First-principles data

Compound, Symmetry, Method, 300 K conductivity-to-relaxation-time ratio (undoped) [×10¹⁸ per Ω m s], 600 K conductivity-to-relaxation-time ratio (undoped) [×10¹⁸ per Ω m s], 900 K conductivity-to-relaxation-time ratio (undoped) [×10¹⁸ per Ω m s]
BaMg2Pb2, P4/nmm, HSE06+SOC, 250, 240, 230